Calculated properties

VHfTaC3 (I4mm) / r2SCAN / unit cell volume (Z = 2): 131.2 Å³ / volume per atom: 10.93 Å³
MgGaAlSe4 (I-4) / r2SCAN+rVV10 / cell volume: 351.0 Å³ / number of formula units Z: 2 / volume per atom: 25.07 Å³
GeSbTe3 (R3m) / vdW-DF-cx / volume of the unit cell (hexagonal axes, 15 atoms): 436.6 Å³
K2TiF5 (Pmmm) / r2SCAN+U / unit cell volume: 142.9 Å³ / number of formula units Z: 1 / volume per atom: 17.86 Å³
CsOH (Cmc21) / RPBE / cell volume (Z = 4): 335.0 Å³ / volume per atom: 27.92 Å³
Sr<sub>2</sub>PtRhN<sub>2</sub> (Pmmm, orthorhombic) / r2SCAN / unit cell volume: 111.6 Å³ / number of atoms in the cell: 6
Mo<sub>2</sub>N<sub>3</sub> (P6<sub>3</sub>/mcm, hexagonal) / r2SCAN / unit cell volume: 399.2 Å³ / number of atoms in the cell: 40 / volume per atom: 9.980 Å³
YNb<sub>2</sub>O<sub>5</sub>N (Pnma, orthorhombic) / HSE06 / volume of the unit cell: 436.0 Å³ / number of atoms in the cell: 36
Pd<sub>10</sub>AlGaAs<sub>2</sub> (I4/mmm, tetragonal) / SevenNet-l3i5 (machine-learned potential) / cell volume V: 444.4 Å³ / number of formula units Z: 2 / volume per atom: 15.87 Å³
SnGe<sub>4</sub> (C2/m, monoclinic) / PBEsol / volume of the conventional unit cell: 501.3 Å³ / number of formula units Z: 4 / volume per atom: 25.06 Å³
V<sub>12</sub>SnAs<sub>3</sub> (Fm-3, cubic) / PET-MAD-S 1.6 (machine-learned potential) / conventional cell volume: 866.3 Å³ / number of atoms in the cell: 64
WCoP (Pnma, orthorhombic) / r2SCAN / unit cell volume (Z = 4): 143.4 Å³ / volume per atom: 11.95 Å³
NaInSnTe<sub>4</sub> (I-4, tetragonal) / PBEsol / cell volume V: 510.9 Å³ / number of formula units Z: 2
Li<sub>2</sub>IrBr<sub>2</sub>Cl<sub>4</sub> (P-1, triclinic) / rev-vdW-DF2 / unit-cell volume: 195.1 Å³ / number of formula units Z: 1
Cu2ZnPbS4 (I-42m) / PET-OMAD-S (machine-learned potential) / unit cell volume: 322.0 Å³ / number of formula units Z: 2 / volume per atom: 20.12 Å³
MnNi7 (Fm-3m) / r2SCAN / volume of the unit cell (32 atoms): 346.9 Å³